{"compound": "delafossite CuScO2", "space_group": "R-3m", "system": "C on O's site, in the growth that favours it most", "method": "r2SCAN with HSE06 band edges", "defect formation energy at mid-gap [eV]": 7.40}
{"compound": "AlYO₃", "space_group": "No. 62", "system": "aluminum self-interstitial, under the most favorable growth conditions for the defect", "method": "r2SCAN with HSE06 band edges", "remark": "further charges may be stable", "defect formation energy at mid-gap [eV]": 5.04}
{"compound": "3R-WSe₂", "space_group": "No. 160", "system": "interstitial hydrogen, under the most favorable growth conditions for the defect", "method": "r2SCAN+rVV10 with HSE06 band edges", "defect formation energy at mid-gap [eV]": 1.68}
{"compound": "beta-Li₃BN₂", "system": "substitutional sulfur on the nitrogen site, 4e site, x = 0.49, y = 0.2, z = 0.13, in the growth limit that most favours the defect", "method": "r2SCAN with HSE06 band edges", "defect formation energy at mid-gap [eV]": 2.90}
{"compound": "CdZnTe2", "space_group": "P-4m2", "system": "Al on Zn's site, in the growth that favours it most", "method": "r2SCAN+rVV10 with HSE06 band edges", "defect formation energy at mid-gap [eV]": 0.04}
{"compound": "CdBeGe₂P₄", "space_group": "No. 82", "system": "interstitial hydrogen, under the most favorable growth conditions for the defect", "method": "r2SCAN with HSE06 band edges", "defect formation energy at mid-gap [eV]": 1.67}
{"compound": "Zn8TeSe7", "space_group": "F-43m", "system": "Te on Zn's site, site 16e at 0.62 0.62 0.62, in the growth that favours it most", "method": "r2SCAN with HSE06 band edges", "remark": "further charges may be stable", "defect formation energy at mid-gap [eV]": 2.29}
{"compound": "NbCu₃Se₂S₂", "space_group": "No. 35", "system": "niobium-on-copper antisite, Wyckoff position 2a at (0, 0, 0), chemical potentials most favourable to the defect", "method": "r2SCAN with HSE06 band edges", "defect formation energy at mid-gap [eV]": 3.26}
{"compound": "LiBeN", "space_group": "P21/c", "system": "Cu on Be's site, in the growth that favours it most", "method": "r2SCAN with HSE06 band edges", "defect formation energy at mid-gap [eV]": 2.40}
{"compound": "PdY₆Br₁₀", "space_group": "No. 2", "system": "substitutional tellurium on the bromine site, 2i site at (0.45, 0.82, 0.09), under the growth conditions most favorable for the defect", "method": "r2SCAN+rVV10 with HSE06 band edges", "remark": "further charges may be stable", "defect formation energy at mid-gap [eV]": 0.17}
{"compound": "PdLaSbO₆", "space_group": "No. 149", "system": "substitutional praseodymium on the lanthanum site, in equilibrium with the host's decomposition products", "method": "r2SCAN with HSE06 band edges", "defect formation energy at mid-gap [eV]": 0.09}
{"compound": "Cu3SbS4", "space_group": "Pmn21", "system": "Si on Sb's site, in the growth that favours it most", "method": "r2SCAN with HSE06 band edges", "remark": "further charges may be stable", "defect formation energy at mid-gap [eV]": 0.11}
{"compound": "Mg₂OSe", "space_group": "No. 59", "system": "oxygen-on-selenium antisite, under the most favorable growth conditions for the defect", "method": "r2SCAN with HSE06 band edges", "defect formation energy at mid-gap [eV]": 1.98}
{"compound": "ordered Ba₀.₅Sr₀.₅O", "space_group": "No. 166", "system": "substitutional lithium on the strontium site, under the most favorable growth conditions for the defect", "method": "r2SCAN with HSE06 band edges", "defect formation energy at mid-gap [eV]": 0.77}
{"compound": "CaGeO₃ perovskite", "space_group": "No. 62", "system": "substitutional thulium on the calcium site, under the most favorable growth conditions for the defect", "method": "r2SCAN with HSE06 band edges", "defect formation energy at mid-gap [eV]": -0.71}
{"compound": "Cu2ZrTe3", "space_group": "C2/m", "system": "Cu on Zr's site, in the growth that favours it most", "method": "r2SCAN+rVV10 with HSE06 band edges", "remark": "further charges may be stable", "defect formation energy at mid-gap [eV]": 1.08}
{"compound": "MgCd4Te5", "space_group": "R3m", "system": "Al on Mg's site, in the growth that favours it most", "method": "r2SCAN+rVV10 with HSE06 band edges", "defect formation energy at mid-gap [eV]": 0.01}
{"compound": "pyrochlore-type Sc₂Si₂O₇", "system": "interstitial hydrogen, under the most favorable growth conditions for the defect", "method": "r2SCAN with HSE06 band edges", "defect formation energy at mid-gap [eV]": 1.74}
{"compound": "Al₂CS", "space_group": "No. 122", "system": "sulfur-on-aluminum antisite, under the most favorable growth conditions for the defect", "method": "r2SCAN with HSE06 band edges", "defect formation energy at mid-gap [eV]": 5.24}
{"compound": "ordered Hg₀.₂₅Cd₀.₇₅Cl₂", "space_group": "No. 166", "system": "substitutional lithium on the mercury site, in equilibrium with the host's decomposition products", "method": "r2SCAN+rVV10 with HSE06 band edges", "remark": "further charges may be stable", "defect formation energy at mid-gap [eV]": 0.61}
{"compound": "CaGaO₄B", "space_group": "No. 37", "system": "substitutional thulium on the calcium site, under the most favorable growth conditions for the defect", "method": "r2SCAN with HSE06 band edges", "defect formation energy at mid-gap [eV]": -0.24}
{"compound": "2H-GaP", "system": "interstitial hydrogen, under the most favorable growth conditions for the defect", "method": "r2SCAN with HSE06 band edges", "defect formation energy at mid-gap [eV]": 2.39}
{"compound": "MgAl2S4", "space_group": "Pnma", "system": "Si on Al's site, site 4c at 0.41 0.25 0.91, in the growth that favours it most", "method": "r2SCAN with HSE06 band edges", "remark": "further charges may be stable", "defect formation energy at mid-gap [eV]": 0.13}
{"compound": "In₂BiSe₄", "space_group": "No. 126", "system": "substitutional fluorine on the selenium site, under the most favorable growth conditions for the defect", "method": "r2SCAN+rVV10 with HSE06 band edges", "defect formation energy at mid-gap [eV]": 0.95}